Computed values

We ran r2SCAN on Al$_{3}$MgY$_{6}$ (P2$_{1}$/m) and found that its distance to the convex hull is 61 meV atom⁻¹, its cohesive energy per atom is 3.99 eV/atom, its N(E$_{F}$) is 0.80 per eV per atom, its bare Sommerfeld coefficient is 18.8 mJ/(mol K²) and its ρ is 4.07 g/cm3. When Ga2Al2As3Bi (Cmm2) is calculated with PET-OMAD-S (machine-learned potential), the lowest zone-centre optic mode frequency (negative when imaginary) is 50.18 1/cm, the average linear thermal expansion coefficient at 300 K is 3.640 10⁻⁶/K, the Grüneisen γ(300 K) is 0.401, the heat capacity at 300 K under constant pressure is 184.80 J/(mol K) and the standard entropy at 298.15 K is 275.52 J/(mol K). When TaV$_{5}$W$_{4}$ (P4/mmm) is calculated with r2SCAN, the distance to the convex hull is 59 meV atom⁻¹, the cohesive energy per atom is 6.38 eV/atom, the N(E$_{F}$) is 1.01 per eV per atom, the bare Sommerfeld coefficient is 23.9 mJ/(mol K²), the ρ is 13.26 g/cm3 and the heat of formation with spin-orbit effects included is -0.050 eV/atom. When AgCaSi$_{2}$ (Pnma) is calculated with r2SCAN, the distance to the convex hull is 50 meV atom⁻¹, the cohesive energy per atom is 3.91 eV/atom, the N(E$_{F}$) is 0.28 per eV per atom, the bare Sommerfeld coefficient is 2.60 mJ/(mol K²) and the ρ is 4.23 g/cm3. When a (110) slab of AlFe$_{2}$Si (P4/mmm) (film thickness 15.7 Å) is calculated with PBEsol+DMFT, the Sommerfeld coefficient γ is 19.112 mJ/(mol K²). We ran PBEsol+DMFT on PdPtSn$_{4}$ (P4/mmm) and found that its Sommerfeld coefficient γ is 5.004 mJ/(mol K²). We ran r2SCAN on AuGaY$_{2}$ (Amm2) and found that its distance to the convex hull is 32 meV atom⁻¹, its cohesive energy per atom is 4.45 eV/atom, its N(E$_{F}$) is 0.58 per eV per atom, its bare Sommerfeld coefficient is 5.44 mJ/(mol K²), its ρ is 7.74 g/cm3 and its heat of formation with spin-orbit effects included is -0.850 eV/atom. When As$_{4}$Sr$_{3}$ (Fdd2) is calculated with r2SCAN+rVV10, the lattice vibrational entropy at 50 K is 37.1 J/(mol K), the lattice vibrational entropy at 100 K is 109.2 J/(mol K), the lattice vibrational entropy at 200 K is 212.1 J/(mol K), the lattice vibrational entropy at 298 K is 278.6 J/(mol K), the lattice vibrational entropy at 600 K is 398.3 J/(mol K) and the lattice vibrational entropy at 1000 K is 487.2 J/(mol K). When LaZnGa2Al (I-4m2) is calculated with r2SCAN, the distance to the convex hull is 0.0 meV atom⁻¹, the cohesive energy per atom is 3.51 eV/atom, the N(E$_{F}$) is 0.29 per eV per atom, the bare Sommerfeld coefficient is 3.45 mJ/(mol K²) and the ρ is 6.20 g/cm3. We ran r2SCAN on ordered Ga$_{0.5}$Al$_{0.5}$N (Pmc2$_{1}$) and found that its lattice vibrational entropy at 50 K is 0.6 J/(mol K), its lattice vibrational entropy at 100 K is 4.2 J/(mol K), its lattice vibrational entropy at 200 K is 14.8 J/(mol K), its lattice vibrational entropy at 298 K is 25.8 J/(mol K), its lattice vibrational entropy at 600 K is 53.0 J/(mol K) and its lattice vibrational entropy at 1000 K is 76.6 J/(mol K). When CrB-type AlHf (Cmcm) is calculated with r2SCAN, the heat capacity at 50 K and constant volume is 13.4 J/(mol K), the heat capacity at 100 K and constant volume is 27.6 J/(mol K), the heat capacity at 200 K and constant volume is 41.0 J/(mol K), the heat capacity at 298 K and constant volume is 45.4 J/(mol K), the heat capacity at 600 K and constant volume is 48.6 J/(mol K) and the heat capacity at 1000 K and constant volume is 49.4 J/(mol K). When Ag$_{5}$Ga$_{6}$Zn (C2/m) is calculated with r2SCAN, the distance to the convex hull is 75 meV atom⁻¹, the cohesive energy per atom is 2.68 eV/atom, the N(E$_{F}$) is 0.31 per eV per atom, the bare Sommerfeld coefficient is 8.8 mJ/(mol K²) and the ρ is 8.39 g/cm3. We ran PBEsol+DMFT on a (100) slab of GeVY (P4/nmm) (film thickness 7.7 Å) and found that its Sommerfeld coefficient γ is 8.136 mJ/(mol K²). When Ir$_{2}$MnZr$_{3}$ (Cmmm) is calculated with r2SCAN, the distance to the convex hull is 113 meV atom⁻¹, the cohesive energy per atom is 6.38 eV/atom, the N(E$_{F}$) is 0.84 per eV per atom, the bare Sommerfeld coefficient is 11.82 mJ/(mol K²), the ρ is 10.98 g/cm3 and the heat of formation with spin-orbit effects included is -0.620 eV/atom. We ran PBEsol+DMFT on ordered NiIrGe$_{0.5}$Si$_{0.5}$ (P4/mmm) and found that its Sommerfeld coefficient γ is 5.625 mJ/(mol K²). When Ba$_{3}$Nb$_{2}$O$_{7}$ (I4/mmm) is calculated with r2SCAN, the isobaric heat capacity at 300 K is 256 J/(mol K), the gravimetric heat capacity (T = 300 K) is 0.361 J g⁻¹ K⁻¹ and the electronic part of the specific heat is 2 J/(mol K). We ran r2SCAN on Cu$_{2}$In$_{2}$Sr (C2/m) and found that its distance to the convex hull is 83 meV atom⁻¹, its cohesive energy per atom is 3.17 eV/atom, its N(E$_{F}$) is 0.54 per eV per atom, its bare Sommerfeld coefficient is 6.35 mJ/(mol K²) and its ρ is 6.53 g/cm3. We ran r2SCAN on Pt$_{8}$Rh$_{2}$Zn (C2/m) and found that its distance to the convex hull is 18 meV atom⁻¹, its cohesive energy per atom is 5.40 eV/atom, its N(E$_{F}$) is 1.25 per eV per atom, its bare Sommerfeld coefficient is 32.3 mJ/(mol K²), its ρ is 18.63 g/cm3 and its heat of formation with spin-orbit effects included is -0.134 eV/atom. We ran a learned potential, harmonic, on a structure that the potential relaxed and DFT didn't on ordered Na$_{0.5}$Li$_{1.5}$BeF$_{4}$ (Ima2) (element: Li) and found that its upper-to-lower edge frequency ratio of the lowest phonon band gap (machine-learning potential, 1 if no gap) is 1.05, its E$_{ZP}$ (ML potential) is 67.3 meV atom⁻¹, its vibrational contribution to the entropy at T = 298 K (ML potential) is 142.8 J/(mol K), its MLIP-predicted mean lithium phonon frequency is 306 1/cm and its rms displacement of Li along one axis at 298 K from a machine-learned potential is 0.171 Å. We ran r2SCAN on AlPd$_{2}$Pt$_{5}$ (I4/mmm) and found that its distance to the convex hull is 0.0 meV atom⁻¹, its cohesive energy per atom is 5.42 eV/atom, its N(E$_{F}$) is 0.87 per eV per atom, its bare Sommerfeld coefficient is 16.40 mJ/(mol K²), its ρ is 16.93 g/cm3 and its heat of formation with spin-orbit effects included is -0.382 eV/atom. When Ta2PtPd (Cmmm) is calculated with PBEsol+DMFT, the Sommerfeld coefficient γ is 6.568 mJ/(mol K²). We ran r2SCAN on CuF$_{9}$Li$_{2}$Rb$_{3}$ (P-3m1) and found that its distance to the convex hull is 27 meV atom⁻¹, its cohesive energy per atom is 3.68 eV/atom, its N(E$_{F}$) is 0.68 per eV per atom, its bare Sommerfeld coefficient is 24.0 mJ/(mol K²) and its ρ is 3.93 g/cm3. We ran r2SCAN+rVV10 on Ca2SnTe3 (Immm) and found that its lattice vibrational entropy at 50 K is 45.6 J/(mol K), its lattice vibrational entropy at 100 K is 115.2 J/(mol K), its lattice vibrational entropy at 200 K is 207.0 J/(mol K), its lattice vibrational entropy at 298 K is 264.6 J/(mol K), its lattice vibrational entropy at 600 K is 367.8 J/(mol K) and its lattice vibrational entropy at 1000 K is 444.0 J/(mol K). We ran r2SCAN on Ag$_{2}$Ge$_{4}$HfNb (P4mm) and found that its distance to the convex hull is 108 meV atom⁻¹, its cohesive energy per atom is 4.47 eV/atom, its N(E$_{F}$) is 0.24 per eV per atom, its bare Sommerfeld coefficient is 4.48 mJ/(mol K²), its ρ is 9.35 g/cm3 and its heat of formation with spin-orbit effects included is -0.212 eV/atom.